Calculations on Th3B2C3 (No. 10) with r2SCAN+rVV10 yield a total spin moment of 0.00 μB per formula unit.

With DFT (r2SCAN), we obtain for intermetallic Zr3CoCu2 (No. 65) a total spin moment of 0.4 μB per formula unit.

Calculations on the barium zinc antimonide BaZn3Sb3 (No. 12) with DFT (r2SCAN) yield a total spin moment of 0.00 μB per formula unit.

Calculations on the titanium manganese aluminum germanide Ti4Mn6AlGe (No. 38) with DFT (r2SCAN) yield a total spin moment of 2.46 μB per formula unit.

With DFT (r2SCAN), we obtain for ThPtIn (P-62m) a total spin moment of 0.00 μB per formula unit.

Calculations on the thulium palladium phosphide TmPdP (No. 62) with r2SCAN+rVV10 (remark: 4f moments left out) yield a total spin moment of 0.00 μB per formula unit.

Calculations on intermetallic Co4Rh (No. 87) with DFT (LDA) yield a total spin moment of 7.29 μB per formula unit.

Calculations on LiLa2RuO6 (P21/c) with EV93 (remark: other calculations of this phase find no net moment) yield a total spin moment of 3.0 μB per formula unit.

With revPBE, we obtain for the manganese indium nitride Mn3InN (No. 221) a total spin moment of 3.30 μB per formula unit.

With DFT (r2SCAN), we obtain for LuSi (Pnma) a total spin moment of 0.00 μB per formula unit.

With DFT (r2SCAN), we obtain for the bismuth scandium selenide BiSc4Se3 (No. 47) a total spin moment of 0.00 μB per formula unit.

Calculations on Gd2ZrO5 (Cmcm) with r2SCAN+rVV10 yield a total spin moment of 0.00 μB per formula unit.

Calculations on hedenbergite (CaFeSi2O6) with PBE+U (remark: other calculations of this phase find no net moment) yield a total spin moment of 4.0 μB per formula unit.

With DFT (r2SCAN), we obtain for RhCo6Al (P-6m2) (remark: another spin order may be lower) a total spin moment of 10.66 μB per formula unit.

Calculations on the thallium indium bromide TlIn3Br4 (No. 25) with optB86b-vdW yield a total spin moment of 0.00 μB per formula unit.

Calculations on Na2BiSbSe4 (No. 5) with DFT (r2SCAN) yield a total spin moment of 0.00 μB per formula unit.

With DFT (PBEsol), we obtain for Sc3SnN (Pm-3m) a total spin moment of 0.00 μB per formula unit.

Calculations on the magnesium manganese aluminum oxide MgMnAl2O6 (No. 148) with DFT (r2SCAN) yield a total spin moment of 0.00 μB per formula unit.

With DFT (r2SCAN), we obtain for the barium strontium rhenium oxide Ba2SrReO6 (No. 87) (remark: another spin order may be lower) a total spin moment of 1.0 μB per formula unit.

Calculations on RbCoF3 (P-3m1) with DFT (r2SCAN) (remark: another spin order may be lower) yield a total spin moment of 2.0 μB per formula unit.

Calculations on intermetallic TaCo3 (No. 59) with r2SCAN+rVV10 (remark: another spin order may be lower) yield a total spin moment of 3.30 μB per formula unit.

With AM05, we obtain for intermetallic Ti2CoCu (No. 99) a total spin moment of 0.39 μB per formula unit.

Calculations on the potassium barium magnesium hydride K2Ba5Mg3H18 (No. 166) with DFT (r2SCAN) yield a total spin moment of 0.00 μB per formula unit.

Calculations on ZrAs2O5 (C2/c) with r2SCAN+rVV10 yield a total spin moment of 0.00 μB per formula unit.

Calculations on the sodium scandium zirconium selenide Na3Sc3Zr2Se10 (No. 8) with r2SCAN+rVV10 yield a total spin moment of 0.00 μB per formula unit.

Calculations on Ag2MgGeTe4 (I-4) with r2SCAN+rVV10 yield a total spin moment of 0.00 μB per formula unit.

Calculations on Rb2TeO4 (No. 12) with hybrid DFT (HSE06) yield a total spin moment of 0.00 μB per formula unit.

Calculations on beta-HfNCl with r2SCAN+rVV10 yield a total spin moment of 0.00 μB per formula unit.

With r2SCAN-L, we obtain for the zirconium vanadium nitride Zr2VN3 (No. 71) (remark: other calculations of this phase find no net moment) a total spin moment of 1.96 μB per formula unit.

With DFT (PBE), we obtain for intermetallic Co4InPb4 (No. 69) (remark: another spin order may be lower) a total spin moment of 0.76 μB per formula unit.

Calculations on the yttrium nickel fluoride YNiF6 (No. 132) with PBE+U (remark: another spin order may be lower) yield a total spin moment of 3.00 μB per formula unit.

Calculations on the gold iron fluoride AuFeF4 (No. 140) with DFT (r2SCAN) yield a total spin moment of 0.00 μB per formula unit.